Calculated properties

We ran DFT (r2SCAN) on Na2TiWO6 in P4mm and found that its energy above hull (E_hull) is 38 meV atom⁻¹, its cohesive energy of the solid is 5.78 eV/atom, its mass per unit volume is 5.33 g/cm3 and its ΔHf (incl. SOC) is -2.592 eV/atom.

We ran r2SCAN+rVV10 on the (001) surface of CaY2Se2S2 in P2/m (ending in half a plane of Ca over Se) and found that its Ca surface-atom displacement along the outward normal, referenced to the slab center is -0.39 Å.

When Ta2TiSi2C5 in P3m1 is calculated with DFT (PBEsol), the lowest zone-centre optic mode frequency (negative when imaginary) is 48.75 1/cm.

When SrAgScS3 in P21/m is calculated with r2SCAN with spin–orbit coupling (remark: The undoped crystal's own electrons and holes change the coefficient by 10 μV/K or more up to 10¹⁸ per cm³ at 900 K, and the second set's often at heavier doping and lower temperature too. Those values hang on the gap, and on giving electrons and holes the same relaxation time. r2SCAN usually makes a gap too narrow. HSE06 gives these bands a gap of 1.61 eV), the S_undoped(600 K) is -213 μV/K and the S_undoped(900 K) is -174 μV/K.

We ran DFT (r2SCAN) on Y2IrCu3Ga4 in #115 and found that its spectral width of the indefinite-permittivity range is 0.00 eV and its mean ε2 over 800–2500 nm (interband only, no Drude term) is 43.

We ran hybrid DFT (HSE06) on GaAlN2 in #59 (+1.5% shear strain between [010] and [001]) and found that its calculated min. direct gap is 3.741 eV.

When Gd2CF2 in #164 is calculated with DFT (r2SCAN), the conduction-band density-of-states effective mass is 1.2 mₑ, the effective conduction band density of states (300 K) is 3.2e+19 cm⁻³, the energy of the next same-spin conduction band above the lowest conduction band is 0.00 eV, the hole effective mass mp* is 3.4 mₑ, the hole density-of-states effective mass is 11 mₑ and the Nv at 300 K is 8.8e+20 cm⁻³.

We ran DFT (r2SCAN) on SnGe2O4 in #135 (at 600 K) and found that its median phonon MFP for thermal transport is 41 nm, its median heat-carrier speed is 2.7 km/s and its median relaxation time of heat-carrying phonons is 13 ps.

We ran DFT (r2SCAN) on Zr2AgAl3 in #166 and found that its bare intraband plasma frequency ħω_p is 3.66 eV, its minimum unscreened plasma energy over polarizations is 3.57 eV, its lowest volume plasmon energy Ep is 16.25 eV, its opaque-surface solar absorptance α_sol is 45 %, its luminous transmittance T_lum for a 10 nm thin film is 25 % and its spectral width of the indefinite-permittivity range is 0.00 eV.

When Cs3Tm3PaS8 in R-3m is calculated with r2SCAN+rVV10, the mean atomic volume is 30 Å^3/atom.

We ran DFT (r2SCAN) on Hf2Ta2AlC3 in P63/mmc and found that its N(EF) with SOC is 0.31 per eV per atom and its cohesion energy calculated with SO coupling is 7.53 eV/atom.

We ran r2SCAN+rVV10 on amorphous Nb0.78Si0.15Ti0.07O2.39 (remark: a learned potential made the glass; the cells have voids; this method failed its lab check; its conductivities tend to be low) and found that its Allen–Feldman (AF) thermal conductivity at T = 300 K is 0.708 W/(m·K) and its thermal diffusivity D at T = 300 K is 0.370 mm²/s.

We ran r2SCAN+rVV10 with HSE06 band edges on the TiNiSn (110)/NaBr (110) interface, lattice match 2 and found that its VBO (TiNiSn − NaBr) is 3.95 eV and its CBO (TiNiSn − NaBr) is -0.795 eV.

We ran PET-MAD-S 1.6 (machine-learned potential) on the neutral La vacancy (V(La)) (site 2 of 2) in LaZnAl in #44 (24-atom cell, from the pure elements) and found that its formation energy E_f is 3.0 eV.

We ran r2SCAN+rVV10 on calcium hexaboride-type YB6 (111) covered by Sc (0001) (remark: this method failed its lab check) and found that its ideal work of separation is 3.04 J m⁻², its adhesion work (no more than twice the surface energy of the metal) is 3.00 J m⁻² and its contact angle is 0 degrees.

When ZrMoWO8 in #8 (+0.75% uniaxial strain along [010]) is calculated with GW (G0W0@HSE06), the calculated min. direct gap is 5.061 eV.